r²SCAN gives Au<sub>2</sub>HfPd<sub>6</sub> (space group No. 12) a ρλ along the worst axis of 25.1 ×10⁻¹⁶ Ω m².